Simulation summary

Calculations on tetragonal Si3V5 (spin-orbit: if heavy) with r2SCAN with the coupling to phonons yield a Sommerfeld coefficient γ (r2SCAN, SOC-corrected where applicable) of 13.77 mJ/(mol K²). With r2SCAN with the coupling to phonons, we obtain for CaCu4P2 [#136] a Sommerfeld coefficient γ (r2SCAN, SOC-corrected where applicable) of 3.09 mJ/(mol K²). With Eliashberg theory (on r2SCAN's linear response, with PBEsol's spin-orbit correction), we obtain for Pt2W [#71] a Sommerfeld coefficient γ (r2SCAN, SOC-corrected where applicable) of 6.26 mJ/(mol K²), a T_c (anisotropic Eliashberg, r2SCAN, any SOC correction included) of 2.6 K, an electron-phonon coupling parameter λ_el-ph of 0.53, a T_c from the isotropic Eliashberg equations using r2SCAN with any SOC correction applied of 1.4 K, a clean-limit London penetration depth (r2SCAN, with any spin-orbit correction) of 43 nm and a r2SCAN superconducting coherence length in the clean limit, including any spin-orbit correction of 357 nm.